Simulation summary

Within HSE06 with spin–orbit coupling, hole-type charge carriers in silver cadmium gallium telluride (AgCd2GaTe4) (space group I-42m, No. 121) is found to have a largest ratio of power factor to scattering time at 300 K of 5.6 ×10¹⁰ W/(m K² s), a largest ratio of power factor to scattering time at 600 K of 17 ×10¹⁰ W/(m K² s) and a largest ratio of power factor to scattering time at 900 K of 30 ×10¹⁰ W/(m K² s). Zr2CuSi (space group Pnma) was studied in DFT-r2SCAN, where its mean atomic volume equals 17.5 A^3/atom. lutetium gallium carbide (LuGa3C3) (space group Cc, No. 9) was studied in SevenNet-l3i5 (machine-learned potential), where its isotropic shear modulus μ (Hill approximation) equals 56.40 GPa, its isotropic Young's modulus in the Voigt–Reuss–Hill (VRH) scheme equals 145.8 GPa, its Poisson's ratio (Voigt–Reuss–Hill average) equals 0.293, its longitudinal acoustic velocity (polycrystalline average) equals 5.038 km/s, its transverse sound velocity vt of the polycrystalline aggregate equals 2.727 km/s and its Debye temperature from elastic constants equals 383.9 K. Within WC, a (110) slab of lead tin sulfide (Pb4SnS5) (space group C2/m, No. 12) (7.8 Å film) is found to have a calculated smallest valence-to-conduction band gap at the same k-point of 1.303 eV.